First-principles data

r2SCAN with HSE06 band edges predicts that a phosphorus monovacancy in ordered In0.25Al0.75P [P-43m, no. 215] has a transition level above valence band (+3/+1) of 0.30 eV, a transition level below conduction band (+3/+1) of 2.11 eV, a transition level above valence band (+1/0) of 1.63 eV, a transition level below conduction band (+1/0) of 0.78 eV, a transition level above valence band (0/-1) of 1.78 eV and a transition level below conduction band (0/-1) of 0.63 eV. DD-RSH-CAM gives interstitial hydrogen in O4 Sn1 Zn2 [P4122, no. 91] a transition level above valence band (+1/0) of 4.78 eV and a transition level below conduction band (+1/0) of 0.03 eV. DD-RSH-CAM gives interstitial tantalum in monoclinic InTaO4 (remark: further charges may be stable) a transition level above valence band (+5/+3) of 3.84 eV, a transition level below conduction band (+5/+3) of 2.67 eV, a transition level above valence band (+3/+2) of 4.74 eV, a transition level below conduction band (+3/+2) of 1.77 eV, a transition level above valence band (+2/+1) of 4.79 eV and a transition level below conduction band (+2/+1) of 1.71 eV. r2SCAN with HSE06 band edges predicts that zirconium on the lutetium site in fergusonite LuNbO4 [C2/c, no. 15] (remark: further charges may be stable) has a transition level above valence band (+1/0) of 4.24 eV and a transition level below conduction band (+1/0) of 0.99 eV. DD-RSH-CAM predicts that lithium on the zinc site in S4 Y2 Zn1 [Pnma, no. 62] (remark: further charges may be stable) has a transition level above valence band (+1/-1) of 0.59 eV and a transition level below conduction band (+1/-1) of 3.38 eV. r2SCAN with HSE06 band edges predicts that carbon on the oxygen site in bixbyite Sc2O3 has a transition level above valence band (-1/-2) of 3.81 eV and a transition level below conduction band (-1/-2) of 1.89 eV. DD-RSH-CAM gives Te vacancy in BiGaTe [Cm] (site 2a at 0.78 0 0.21) a transition level above valence band (+2/0) of 0.22 eV, a transition level below conduction band (+2/0) of 1.39 eV, a transition level above valence band (0/-1) of 1.03 eV, a transition level below conduction band (0/-1) of 0.57 eV, a transition level above valence band (-1/-2) of 1.43 eV and a transition level below conduction band (-1/-2) of 0.18 eV. r2SCAN with HSE06 band edges gives cobalt on the zinc site in Al1 N1 O2 Zn2 [Cmc21, no. 36] (remark: further charges may be stable) a transition level above valence band (+2/+1) of 0.12 eV, a transition level below conduction band (+2/+1) of 3.19 eV, a transition level above valence band (+1/0) of 1.28 eV and a transition level below conduction band (+1/0) of 2.03 eV.